Calculated properties

At the DFT (PBEsol) level, rock-salt CaS in Fm-3m shows a cell volume V of 179.3 Å³, a number of atoms in the cell of 8 and a volume per atom of 22.41 Å³.
At the r2SCAN+rVV10 level, orthorhombic PbSe in Cmcm shows a unit cell volume (8 atoms) of 226.2 Å³.